As₄CdIn₄Se [R3m], conduction-band electrons | r2SCAN+SOC (remark: The undoped crystal's own electrons and holes change the coefficient by 10 μV/K or more up to 10¹⁸ per cm³ at 600 K and up to 10¹⁸ at 900 K, and the second set's often at heavier doping and lower temperature too. Those values hang on the gap, and on giving electrons and holes the same relaxation time. r2SCAN usually makes a gap too narrow. HSE06 gives these bands a gap of 0.35 eV) | thermopower at 900 K for a doping level of 1e+18 cm⁻³: -107 μV/K | thermopower at 900 K for a doping level of 1e+19 cm⁻³: -99 μV/K
scandium platinum antimonide (ScPt₆Sb) [P4/mmm] | r2SCAN | plasma energy ħω_p: 2.54 eV | root-mean-square Fermi velocity: 3.17 ×10⁵ m/s | ρ·λ: 26.6 ×10⁻¹⁶ Ω m² | ωp,min: 2.41 eV | largest principal plasma frequency: 2.60 eV | ρλ product along the best axis: 25.5 ×10⁻¹⁶ Ω m²
Ba3PuZr2O9 [P-3m1] | r2SCAN | size of the spin moment per plutonium atom with spin-orbit interaction included: 3.35 μB
Br₃NW [P1̄] | r2SCAN+rVV10 | ΔHf: -0.6 eV atom⁻¹
palladium indium gallium oxide (PdIn₆Ga₂O₈) [Fm3̄m], conduction-band electrons | r2SCAN+SOC | maximum PF/τ at 300 K: 1.7 ×10¹⁰ W/(m K² s) | maximum PF/τ at 600 K: 4.6 ×10¹⁰ W/(m K² s) | maximum PF/τ at 900 K: 12 ×10¹⁰ W/(m K² s)
MgCoGa4 [Pmma] | r2SCAN+rVV10 | cell volume per atom: 16 Å^3/atom
BrCdHSe [C2/m] | r2SCAN+rVV10 | Bader volume averaged over Cd sites: 21.4 Å^3 | Bader volume averaged over H sites: 7.7 Å^3 | Bader volume averaged over Se sites: 33.8 Å^3 | Bader volume averaged over Br sites: 38.8 Å^3
Ca₂Ag₂Zn₃ intermetallic [C2/m] | r2SCAN | worst-axis ρ0λ: 19.3 ×10⁻¹⁶ Ω m²